Computed values

[dielectric-dependent PBE0] Si₀.₆Ga₀.₄O₁.₈–single-layer MoS₂ interface (remark: a learned potential made the glass; this method failed its lab check): calculated E_g,ins = 7.315 eV
[dielectric-dependent PBE0] amorphous Ta0.7Y0.3O2.2 on GaN (remark: a learned potential made the glass): calculated E_g,ins = 5.853 eV